DFT results

| compound | space group | theory | result |
|---|---|---|---|
| Ba3Sr3Ag4 | Amm2, No. 38 | r2SCAN | elastic stiffness C44 8.9 GPa; elastic stiffness C55 14.0 GPa; elastic stiffness C66 14.2 GPa |
| KVO2(SeO4)·3H2O | P21, No. 4 | r2SCAN | elastic stiffness C46 -1.0 GPa |